With MACE-MPA-0 (machine-learned potential), we obtain for TiTaSi$_2$ (space group P4/mmm) a volume of the unit cell of 65.50 Å³ and a number of formula units Z of 1.